Calculated properties

CsSbO(OH)$_{4}$ [P$\bar{1}$, triclinic] | r²SCAN | Frohlich constant for electrons 3.23 | polaron binding energy E$_{pol}$ (electron) 132 meV | polaron mass for electrons 0.98 m0 | dimensionless Fröhlich hole–phonon coupling constant 16.8 | mean longitudinal optical phonon energy 39 meV